{"compound": "D019 WIr3", "method": "DFT-r2SCAN", "conventional cell volume [Å³]": 115.5, "number of formula units Z": 2}
{"compound": "Na2FeAlMo2O10", "space_group": "P3m1", "method": "r2SCAN+U", "conventional cell volume (Z = 4) [Å³]": 839.0}
{"compound": "CsRbK2Cd4As4", "space_group": "C2/m", "method": "MACE-MPA-0 (machine-learned potential)", "conventional cell volume (24 atoms) [Å³]": 791.8, "volume per atom [Å³]": 32.99}
{"compound": "Na3Cd2HfO6", "space_group": "C2/m", "method": "DFT-r2SCAN", "conventional cell volume [Å³]": 304.6, "number of formula units Z": 2}